Co (space group P6/mmm, hexagonal) by PBEsol+DMFT -> Sommerfeld parameter γ 22.85 mJ/(mol K²); vs experiment: Co (P63/mmc): Sommerfeld coefficient 4.75 mJ/(mol K²) (low-temperature specific heat)